ordered BeCdS₀.₅Te₁.₅ [Pmm2, no. 25] was studied in r2SCAN, where its conventional cell volume (8 atoms) equals 208.7 Å³. Within PBEsol, TaFeF₆ [Fm-3m, no. 225] is found to have a cell volume (32 atoms) of 517.6 Å³. Within PBEsol, WTiCu₆Se₈ [F-43m, no. 216] is found to have a unit-cell volume (64 atoms) of 1357 Å³. Within r2SCAN, PdNi₃La₂Si₄ [P-4m2, no. 115] is found to have a unit-cell volume of 166.0 Å³ and a number of formula units Z of 1. Within PET-MAD-S 1.6 (machine-learned potential), VMoC₂ [R-3m, no. 166] is found to have a volume of the conventional unit cell (hexagonal axes) of 115.9 Å³ and a number of atoms in the cell of 12. C₇H₁₄O₂Cl₂ [P1, no. 1] was studied in r²SCAN+rVV10, where its volume of the unit cell (25 atoms) equals 232.8 Å³. TcNaRb₂O₄ [I-4, no. 82] was studied in revPBE0, where its unit cell volume (Z = 2) equals 310.8 Å³ and its volume per atom equals 19.42 Å³. Within r2SCAN, Ni₄ZrHf₂Ge₂Si₂ [Immm, no. 71] is found to have a unit cell volume (22 atoms) of 314.8 Å³ and a volume per atom of 14.31 Å³. Ta2C [P-31m] was studied in LDA, where its volume of the conventional unit cell equals 120.8 Å³ and its number of formula units Z equals 3. PdCo₂RuSi₈ [Pmmm, no. 47] was studied in r2SCAN, where its cell volume (12 atoms) equals 165.6 Å³. RuAs₄ [P-1, no. 2] was studied in PET-OMAD-S (machine-learned potential), where its conventional cell volume equals 281.7 Å³, its number of atoms in the cell equals 15 and its volume per atom equals 18.78 Å³. Within r2SCAN, RuNiLaBaO₆ [R3, no. 146] is found to have a unit cell volume (hexagonal axes) of 375.0 Å³ and a number of formula units Z of 3.